Calculated properties

Ba3Sn2P4 (P21/c), Ba vacancy, site 4e at 0.23 0.06 0.55 by r2SCAN+rVV10 with HSE06 band edges (remark: further charges may be stable) -> unpaired electrons (charge +2) 0.00, unpaired electrons (charge +1) 1, unpaired electrons (charge 0) 0.00, unpaired electrons (charge -2) 0.00